## Ca3GaAl3 intermetallic (space group C2/m, #12)
r2SCAN results
unscreened plasma energy of the conduction electrons: 2.82 eV
unscreened plasma energy (minimum over polarisation directions): 2.20 eV
lowest plasmon energy ħω_pl: 12.10 eV
localized surface plasmon resonance quality factor −ε1/ε2 at 633 nm: 0.00
percentage of solar radiation absorbed by an opaque slab: 43 %
visible light transmittance of a 10 nm film: 24 %

## yttrium iridium aluminum silicide (YIrAl4Si2) (space group P4/mmm, #123)
r2SCAN results
V/N: 18 Å³/atom

## Te2Se (space group P63mc, #186)
r²SCAN+rVV10 and r²SCAN results
band center of the strongest IR absorption: 67 1/cm
infrared intensity IIR of the strongest IR-active phonon: 2515 km/mol
combined IR intensity of all vibrational modes: 2575 km/mol
highest polar LO phonon frequency: 204 1/cm

## h-BN, biaxially strained by +2.4% in the (0001) plane
HSE06+BSE results
electron–hole binding energy of the lowest direct excitonic state: 0.777 eV
E_opt (first bright exciton): 5.047 eV
refractive index at 589 nm including excitonic effects: 2.202
observed: unstrained BN (hBN, P63/mmc): exciton binding energy 149 meV (single crystal, optical absorption and cathodoluminescence); unstrained BN (hexagonal (graphite-like), P63/mmc): refractive index 1.8 (300 K, infrared)

## barium lanthanum gallium germanide (BaLaGa2Ge2) (space group P-3m1, #164)
PBEsol results
remark: without LO-TO splitting
highest-frequency Γ mode without LO–TO splitting: 242 1/cm

## tantalum aluminum silicide (Ta4AlSi) (space group I422, #97)
r2SCAN results
calculated energy gap including spin-orbit interaction: 0.00 eV

## AgGaTeS (space group Cc, #9)
r²SCAN with spin–orbit coupling results
remark: The undoped crystal's own electrons and holes change the coefficient by 10 μV/K or more up to 10¹⁸ per cm³ at 900 K, and the second set's often at heavier doping and lower temperature too. Those values hang on the gap, and on giving electrons and holes the same relaxation time. r2SCAN usually makes a gap too narrow. HSE06 gives these bands a gap of 1.58 eV
intrinsic S at 600 K: -574 μV/K
intrinsic S at 900 K: -446 μV/K

## ZrAu3 intermetallic (space group Pmmn, #59)
r2SCAN results
net magnetic moment μ: 0.0 μB/atom

## cubic KSbF6, missing fluorine atom
DD-RSH-CAM results
remark: By its imaginary polar vibration the perfect crystal would distort at 0 K, and these numbers are for the undistorted form
donor level (+/0) above Ev: 8.72 eV
donor level (+/0) below Ec: 4.33 eV
acceptor level (0/−) above Ev: 9.66 eV
acceptor level (0/−) below Ec: 3.40 eV

## barium magnesium cadmium arsenide (Ba3MgCd5As6) (space group I-4m2, #119)
HSEsol results
V/N: 25 Å³/atom

## chalcopyrite ZnSnSb2(001) slab
r2SCAN results
specific surface energy: 0.6 J/m²

## Mg4ZrAu5 intermetallic (space group P4/mmm, #123)
r2SCAN results
DOS at EF with SOC: 0.34 per eV per atom